Zn2GaAl3O8 (space group R-3m) by r²SCAN+D4 → volume of the conventional unit cell (hexagonal axes) 401.7 Å³, number of atoms in the cell 42
monoclinic CdHfGeO₅ (space group C2/c) by r2SCAN meta-GGA → cell volume V 421.4 Å³, number of atoms in the cell 32
orthorhombic Nb₄VW₃ (space group Pmmn) by r2SCAN meta-GGA → unit cell volume (Z = 2) 264.8 Å³
orthorhombic PbSn₃Se₄ (space group Cmmm) by DFT (PBEsol) → unit cell volume (16 atoms) 428.9 Å³, volume per atom 26.80 Å³
rhombohedral InAg₂BiSb₂ (space group R3m) by PET-OMat-S (machine-learned potential) → unit cell volume (hexagonal axes) 495.6 Å³, number of formula units Z 3
Nb4CdAlC2 (space group P-6m2) by DFT (PBE) → cell volume V (8 atoms) 122.8 Å³
epsilon-InSe (space group P6̄m2) by PBE+D3(BJ) → volume of the conventional unit cell (8 atoms) 234.6 Å³, volume per atom 29.32 Å³
monoclinic TiCuAu₈ (space group C2/m) by DFT (PBEsol) → conventional cell volume (Z = 2) 325.6 Å³, volume per atom 16.28 Å³
cubic CoMgCr₄O₈ (space group F4̄3m) by DFT (PBEsol) (remark: not the ground state) → unit-cell volume (56 atoms) 574.0 Å³
trigonal TiVI₆ (space group P3̄1m) by r²SCAN+D3(BJ) (remark: not the ground state) → cell volume 287.7 Å³, number of atoms in the cell 8, volume per atom 35.97 Å³
zinc-blende CdS (space group F-43m) by PET-OMAD-S+D3(BJ) (machine-learned potential) → unit cell volume 192.3 Å³, number of atoms in the cell 8, volume per atom 24.03 Å³
monoclinic ZnCoTe₂O₆ (space group P2₁/c) by N12 → unit-cell volume 234.5 Å³, number of formula units Z 2
B2 RuAl (space group Pm3̄m) by r2SCAN meta-GGA → cell volume V (Z = 1) 26.52 Å³
trigonal Sc₃NbN₄ (space group P3m1) by r2SCAN meta-GGA → volume of the conventional unit cell 266.9 Å³, number of formula units Z 3
orthorhombic Sn₃HgSeTe₃ (space group Amm2) by DFT (PBEsol) → cell volume (16 atoms) 476.8 Å³, volume per atom 29.80 Å³
orthorhombic Sc₃Y₂N₅ (space group Immm) by r2SCAN meta-GGA → conventional cell volume (20 atoms) 255.3 Å³, volume per atom 12.76 Å³
TiVS4 (space group P2/m) by BEEF-vdW (remark: doubtful: it relaxed to a cell whose proportions differ from the given one's by over 8%) → unit cell volume 120.1 Å³, number of atoms in the cell 6
monoclinic ScMo₂O₆ (space group P2₁) by r²SCAN+U → unit cell volume 209.3 Å³, number of atoms in the cell 18, volume per atom 11.63 Å³
tetragonal CrPd₄Au₄ (space group I4/mmm) by DFT (PBEsol) (remark: not the ground state) → cell volume 278.6 Å³, number of formula units Z 2, volume per atom 15.48 Å³
tetragonal Mg₄NiSTe₄ (space group I4̄) by DFT (PBEsol) → unit-cell volume (20 atoms) 581.7 Å³
monoclinic ordered BiSbS₀.₅Te₀.₅Se₂ (space group Cm) by PBE+D3(BJ) → cell volume (20 atoms) 556.1 Å³
orthorhombic Rb₂SnBrI₃ (space group Immm) by r2SCAN meta-GGA → unit cell volume (14 atoms) 661.8 Å³
monoclinic TiV₂C₃ (space group P2₁/m) by DFT (PBEsol) → cell volume V (Z = 2) 109.0 Å³
Pb2SSe (space group Amm2) by DFT-LDA → unit-cell volume 206.3 Å³, number of formula units Z 2